Task: estimate the r2SCAN+rVV10 result for 2H-WS2 (600 K).
Answer: a-axis lattice thermal conductivity of a single 100 nm grain 36 W/m·K, phonon thermal conductivity in the b direction inside one 100 nm grain 36 W/m·K and grain-interior phonon thermal conductivity parallel to c at 100 nm grain size 0.56 W/m·K

Q: What does r2SCAN meta-GGA give for Ca4GeP4 in P42/nmc (at 300 K)?
A: The a-axis lattice thermal conductivity of a single 100 nm grain is 2.5 W/m·K, the phonon thermal conductivity in the b direction inside one 100 nm grain is 2.5 W/m·K and the grain-interior phonon thermal conductivity parallel to c at 100 nm grain size is 2.1 W/m·K.

Task: estimate the r2SCAN meta-GGA result for AcOCl in P4/nmm, #129 (300 K).
Answer: a-axis lattice thermal conductivity of a single 100 nm grain 5.4 W/m·K, phonon thermal conductivity in the b direction inside one 100 nm grain 5.4 W/m·K and grain-interior phonon thermal conductivity parallel to c at 100 nm grain size 1.5 W/m·K

Q: What does r2SCAN+U give for MnZr(BO3)2 in R-3, #148 (300 K)?
A: The a-axis lattice thermal conductivity of a single 100 nm grain is 5.4 W/m·K, the phonon thermal conductivity in the b direction inside one 100 nm grain is 5.4 W/m·K and the grain-interior phonon thermal conductivity parallel to c at 100 nm grain size is 3.4 W/m·K.

Task: estimate the r2SCAN meta-GGA result for In3AlO6 in R-3, #148 (600 K).
Answer: a-axis lattice thermal conductivity of a single 100 nm grain 4.1 W/m·K, phonon thermal conductivity in the b direction inside one 100 nm grain 4.1 W/m·K and grain-interior phonon thermal conductivity parallel to c at 100 nm grain size 3.3 W/m·K

Q: What does r2SCAN meta-GGA give for BaCu2(AsO4)2 in P21/c, #14 (300 K)?
A: The a-axis lattice thermal conductivity of a single 100 nm grain is 1.5 W/m·K, the phonon thermal conductivity in the b direction inside one 100 nm grain is 0.87 W/m·K and the grain-interior phonon thermal conductivity parallel to c at 100 nm grain size is 1.2 W/m·K.

Task: estimate the r2SCAN+rVV10 result for CsAgO in I4/mmm (at 300 K).
Answer: a-axis lattice thermal conductivity of a single 100 nm grain 1.1 W/m·K, phonon thermal conductivity in the b direction inside one 100 nm grain 1.1 W/m·K and grain-interior phonon thermal conductivity parallel to c at 100 nm grain size 1.4 W/m·K

Q: What does r2SCAN+rVV10 give for CaMn2Sb2 in P-3m1, #164 (300 K)?
A: The a-axis lattice thermal conductivity of a single 100 nm grain is 3.9 W/m·K, the phonon thermal conductivity in the b direction inside one 100 nm grain is 3.9 W/m·K and the grain-interior phonon thermal conductivity parallel to c at 100 nm grain size is 3.5 W/m·K.

Q: What does r2SCAN+U give for CaCr2O4 in Pnma, #62 (300 K)?
A: The a-axis lattice thermal conductivity of a single 100 nm grain is 8.4 W/m·K, the phonon thermal conductivity in the b direction inside one 100 nm grain is 20 W/m·K and the grain-interior phonon thermal conductivity parallel to c at 100 nm grain size is 8.9 W/m·K.

Q: What does r2SCAN+rVV10 give for HfSe2 in R-3m, #166 (600 K)?
A: The a-axis lattice thermal conductivity of a single 100 nm grain is 3.5 W/m·K, the phonon thermal conductivity in the b direction inside one 100 nm grain is 3.5 W/m·K and the grain-interior phonon thermal conductivity parallel to c at 100 nm grain size is 0.64 W/m·K.

Task: estimate the r2SCAN meta-GGA result for MgTiTeO6 in P-31c, #163 (600 K).
Answer: a-axis lattice thermal conductivity of a single 100 nm grain 3.3 W/m·K, phonon thermal conductivity in the b direction inside one 100 nm grain 3.3 W/m·K and grain-interior phonon thermal conductivity parallel to c at 100 nm grain size 2.2 W/m·K

Q: What does r2SCAN+U give for Mn2Ti3O8 in C2/m, #12 (300 K)?
A: The a-axis lattice thermal conductivity of a single 100 nm grain is 2.8 W/m·K, the phonon thermal conductivity in the b direction inside one 100 nm grain is 3.4 W/m·K and the grain-interior phonon thermal conductivity parallel to c at 100 nm grain size is 3.6 W/m·K.

Task: estimate the r2SCAN+rVV10 result for Ba2MgZrS5 in Cmc21 (at 300 K).
Answer: a-axis lattice thermal conductivity of a single 100 nm grain 2.1 W/m·K, phonon thermal conductivity in the b direction inside one 100 nm grain 0.71 W/m·K and grain-interior phonon thermal conductivity parallel to c at 100 nm grain size 0.75 W/m·K

Q: What does r2SCAN meta-GGA give for LiTa3O8 in P21/c, #14 (300 K)?
A: The a-axis lattice thermal conductivity of a single 100 nm grain is 2.3 W/m·K, the phonon thermal conductivity in the b direction inside one 100 nm grain is 3.0 W/m·K and the grain-interior phonon thermal conductivity parallel to c at 100 nm grain size is 2.0 W/m·K.

Task: estimate the r2SCAN meta-GGA result for CaBi6O4(PO4)4 in P-1, #2 (300 K).
Answer: a-axis lattice thermal conductivity of a single 100 nm grain 1.0 W/m·K, phonon thermal conductivity in the b direction inside one 100 nm grain 0.97 W/m·K and grain-interior phonon thermal conductivity parallel to c at 100 nm grain size 0.97 W/m·K

Task: estimate the r2SCAN+U result for VO in Pmmn (at 300 K).
Answer: a-axis lattice thermal conductivity of a single 100 nm grain 39 W/m·K, phonon thermal conductivity in the b direction inside one 100 nm grain 32 W/m·K and grain-interior phonon thermal conductivity parallel to c at 100 nm grain size 27 W/m·K

Task: estimate the r2SCAN meta-GGA result for InAlO3 in R-3 (at 300 K).
Answer: a-axis lattice thermal conductivity of a single 100 nm grain 7.1 W/m·K, phonon thermal conductivity in the b direction inside one 100 nm grain 7.1 W/m·K and grain-interior phonon thermal conductivity parallel to c at 100 nm grain size 6.8 W/m·K

Task: estimate the r2SCAN+rVV10 result for SrLa2Te4 in I-42d, #122 (300 K).
Answer: a-axis lattice thermal conductivity of a single 100 nm grain 1.1 W/m·K, phonon thermal conductivity in the b direction inside one 100 nm grain 1.1 W/m·K and grain-interior phonon thermal conductivity parallel to c at 100 nm grain size 1.1 W/m·K

Task: estimate the r2SCAN meta-GGA result for Sr3EuRhO6 in R-3c, #167 (300 K).
Answer: a-axis lattice thermal conductivity of a single 100 nm grain 2.6 W/m·K, phonon thermal conductivity in the b direction inside one 100 nm grain 2.6 W/m·K and grain-interior phonon thermal conductivity parallel to c at 100 nm grain size 4.4 W/m·K

Task: estimate the r2SCAN+rVV10 result for TlTmS2 in R-3m (at 300 K).
Answer: a-axis lattice thermal conductivity of a single 100 nm grain 1.9 W/m·K, phonon thermal conductivity in the b direction inside one 100 nm grain 1.9 W/m·K and grain-interior phonon thermal conductivity parallel to c at 100 nm grain size 0.87 W/m·K

Task: estimate the r2SCAN meta-GGA result for Hf(SO4)2 in Pnma, #62 (300 K).
Answer: a-axis lattice thermal conductivity of a single 100 nm grain 1.1 W/m·K and grain-interior phonon thermal conductivity parallel to c at 100 nm grain size 1.0 W/m·K

Q: What does r2SCAN meta-GGA give for EuBi2O4I in P4/mmm, #123 (300 K)?
A: The a-axis lattice thermal conductivity of a single 100 nm grain is 6.9 W/m·K, the phonon thermal conductivity in the b direction inside one 100 nm grain is 6.9 W/m·K and the grain-interior phonon thermal conductivity parallel to c at 100 nm grain size is 0.82 W/m·K.

Task: estimate the r2SCAN meta-GGA result for SrLaAl3O7 in Cmm2, #35 (300 K).
Answer: a-axis lattice thermal conductivity of a single 100 nm grain 2.4 W/m·K, phonon thermal conductivity in the b direction inside one 100 nm grain 2.6 W/m·K and grain-interior phonon thermal conductivity parallel to c at 100 nm grain size 2.1 W/m·K

Task: estimate the r2SCAN meta-GGA result for ZnSe in R3m, #160 (300 K).
Answer: a-axis lattice thermal conductivity of a single 100 nm grain 7.5 W/m·K, phonon thermal conductivity in the b direction inside one 100 nm grain 7.5 W/m·K and grain-interior phonon thermal conductivity parallel to c at 100 nm grain size 6.8 W/m·K

Q: What does r2SCAN meta-GGA give for V2Co2GaSb in I-42d, #122 (300 K)?
A: The a-axis lattice thermal conductivity of a single 100 nm grain is 9.0 W/m·K, the phonon thermal conductivity in the b direction inside one 100 nm grain is 9.0 W/m·K and the grain-interior phonon thermal conductivity parallel to c at 100 nm grain size is 7.2 W/m·K.

Task: estimate the r2SCAN+U result for YCrSeO6 in P-31c, #163 (600 K).
Answer: a-axis lattice thermal conductivity of a single 100 nm grain 5.4 W/m·K, phonon thermal conductivity in the b direction inside one 100 nm grain 5.4 W/m·K and grain-interior phonon thermal conductivity parallel to c at 100 nm grain size 3.9 W/m·K

Task: estimate the r2SCAN meta-GGA result for orthorhombic BiF3 (300 K).
Answer: a-axis lattice thermal conductivity of a single 100 nm grain 2.0 W/m·K, phonon thermal conductivity in the b direction inside one 100 nm grain 1.8 W/m·K and grain-interior phonon thermal conductivity parallel to c at 100 nm grain size 1.3 W/m·K

Task: estimate the r2SCAN+rVV10 result for Ga2Se5 in I4/m, #87 (600 K).
Answer: a-axis lattice thermal conductivity of a single 100 nm grain 1.1 W/m·K, phonon thermal conductivity in the b direction inside one 100 nm grain 1.1 W/m·K and grain-interior phonon thermal conductivity parallel to c at 100 nm grain size 1.7 W/m·K

Task: estimate the r2SCAN meta-GGA result for CaAlB3O7 in Cmme, #67 (300 K).
Answer: a-axis lattice thermal conductivity of a single 100 nm grain 7.2 W/m·K, phonon thermal conductivity in the b direction inside one 100 nm grain 7.3 W/m·K and grain-interior phonon thermal conductivity parallel to c at 100 nm grain size 6.7 W/m·K

Q: What does r2SCAN+rVV10 give for Sn3Se2S2 in C2/m, #12 (300 K)?
A: The a-axis lattice thermal conductivity of a single 100 nm grain is 0.97 W/m·K, the phonon thermal conductivity in the b direction inside one 100 nm grain is 1.9 W/m·K and the grain-interior phonon thermal conductivity parallel to c at 100 nm grain size is 0.52 W/m·K.

Task: estimate the r2SCAN+U result for rhombohedral La2CoMnO6 (300 K).
Answer: a-axis lattice thermal conductivity of a single 100 nm grain 2.0 W/m·K, phonon thermal conductivity in the b direction inside one 100 nm grain 2.0 W/m·K and grain-interior phonon thermal conductivity parallel to c at 100 nm grain size 2.4 W/m·K

Task: estimate the r2SCAN meta-GGA result for PON in I212121, #24 (600 K).
Answer: a-axis lattice thermal conductivity of a single 100 nm grain 17 W/m·K, phonon thermal conductivity in the b direction inside one 100 nm grain 20 W/m·K and grain-interior phonon thermal conductivity parallel to c at 100 nm grain size 16 W/m·K